First-principles data

r²SCAN predicts that tetragonal Zr2Zn2Al in #139 has a volume of 18 Å³/atom. r2SCAN+U gives orthorhombic TlSr2CoO5 in #36 a volume of 14 Å³/atom. r²SCAN gives orthorhombic Na4F in #63 a volume of 29 Å³/atom. r²SCAN gives cubic TiPtZn2 in #216 a volume of 15 Å³/atom. r²SCAN gives cubic LiZrIrPb in #216 a volume of 18 Å³/atom. r2SCAN+rVV10 gives ScTeCl in Pmmn a volume of 29 Å³/atom. MACE-MPA-0 (machine-learned potential) predicts that orthorhombic Pt2GaSn in #43 has a volume of 19 Å³/atom. r2SCAN+U predicts that monoclinic MgFeSi2O6 in #15 has a volume of 11 Å³/atom. r2SCAN+rVV10 gives tetragonal La4Sb2N in #139 a volume of 29 Å³/atom. HSE gives tetragonal ZnAl2SnAs4 in #121 a volume of 24 Å³/atom. r²SCAN gives orthorhombic Mn4Pd5Ag in #47 a volume of 15 Å³/atom. PET-OMat-S (machine-learned potential) predicts that cubic MoMnFeGa in #216 has a volume of 13 Å³/atom. GGA-PBEsol predicts that tetragonal Nb3Pd in #123 has a volume of 17 Å³/atom. r²SCAN gives Sr2CuO2F2 in I4/mmm a volume of 14 Å³/atom. PBEsol+D3(BJ) predicts that GaAl2NP2 in Imm2 (at 6 GPa) has a volume of 16 Å³/atom. GGA-PBEsol predicts that tetragonal BaTi2P2 in #139 has a volume of 21 Å³/atom.